r2SCAN with the coupling to phonons run on LuYRh2 [P4/mmm] finished: Sommerfeld coefficient γ in r2SCAN = 3.99 mJ/(mol K²)
r²SCAN run on LiS₂Sb [C2/c] (remark: without LO-TO splitting) finished: highest zone-center phonon = 298 cm⁻¹
PET-OMAD-S (machine-learned potential) run on CuRu₃ [P-6m2] finished: formation energy = 0.13 eV per atom
r²SCAN run on Ta₂O₅ (tantalum pentoxide) [I4₁/amd] finished: density = 7.60 g/cm³, energy above competing phases = -109 meV/atom, cohesive energy = 7.39 eV/atom; vs observed: Ta2O5 (orthorhombic): density = 8.02 g/cm³ (theoretical density); Ta2O5 (phase not stated): cohesive energy = 7.16 eV per atom (atomization enthalpy at 298 K, from measured heats, thermochemical cycle)
GGA-PBEsol run on rock-salt SrS [Fm-3m], +1.5% biaxial strain in the (111) plane finished: long-wavelength refractive index (mean over directions) = 2.194, birefringence (extraordinary less ordinary index) = -0.010; vs observed: unstrained SrS (Fm-3m): refractive index = 2.11 (at 590 nm)
GGA-PBE run on Cd₃HgSe₆Zn₂ [P3m1], (0001)-plane biaxial strain: +0.75% finished: energy relative to the unstrained cell = 0.661 meV/atom, mean in-plane stress, positive in tension = 0.591 GPa
r2SCAN+U run on CoGeO₃ (cobalt metagermanate) [P-31c] finished: calculated least direct gap = 3.14 eV
GGA-PBEsol run on NPd₄Tc₂ [P3m1] finished: logarithmic mean energy of the phonons that couple = 20.0 meV, London penetration depth without defects = 46 nm, coherence length without defects = 791 nm, spread of the superconducting gap over the Fermi surface = 205 %, product of λ and the phonons' mean square energy = 283 meV²
r2SCAN+rVV10 run on Rb2AgCuF6 [P4/mbm] finished: largest atomic moment = 0.71 μB, magnetisation = 0.00 T, size of the spin polarisation at Fermi level = 0.0 %, lead of parallel spins over the best other order = -18 meV per magnetic atom
GGA-PBEsol run on As₂MoRu₂Zr [Pmn2₁] finished: formation energy = -0.53 eV per atom
GGA-PBEsol run on MgHgS2 [P-4m2], -1% uniaxial strain along [001] finished: hole mass (harmonic mean over directions) = 0.337 m_e, shear modulus (Hill average) = 16.37 GPa, Young's modulus (Hill average) = 44.93 GPa, elastic constant C11 = 90.41 GPa, elastic constant C12 = 39.70 GPa
GGA-PBEsol run on C₁₆Cs₄Hg [P-3m1] finished: magnetic moment = 0.00 μB per atom